Computed values

Calculations on the Ag3Cu(11-20) surface (space group P-6m2) (8.4 Å film) with DFT-LDA yield a work function of 4.63 eV.

With r2SCAN+rVV10, we obtain for the InTe(10-13) surface (space group P6_3/mmc) a work function of 4.32 eV.

Calculations on a 2D sheet of TaWS3Se (space group Pm) (1 layer) with DFT-LDA (remark: doubtful) yield a work function of 5.81 eV.

With DFT (r2SCAN), we obtain for the La3CrAl3Ge2(10-10) surface (space group P-62m) (12.4 Å film) a work function of 2.62 eV.

Calculations on the (112) surface of Ta3Ru3Pt2 (space group Pmmm) with DFT (r2SCAN) yield a work function of 4.92 eV.

Calculations on the (0001) surface of Y5Ge3 (space group P63/mcm) with DFT (r2SCAN) yield a work function of 2.34 eV.

With DFT (PBEsol), we obtain for the AcSi2(11-22) surface (space group P6/mmm) a work function of 3.44 eV.

With r2SCAN+rVV10, we obtain for the (0001) surface of InIrSe3 (space group R-3) (ending in In over 3 Se) a work function of 4.55 eV.

With DFT (r2SCAN), we obtain for the (100) surface of Sc2PdGe (space group P21/m) a work function of 3.41 eV.

With DFT (r2SCAN), we obtain for the Zr3Fe4Si4(011) surface (space group Immm) a work function of 3.75 eV.

Calculations on the (111) surface of Ti5In4Al (space group P4/mmm) with DFT (PBEsol) yield a work function of 4.08 eV.

With DFT (r2SCAN), we obtain for the ZrMoC2(11-28) surface (space group P6_3/mmc) a work function of 3.58 eV.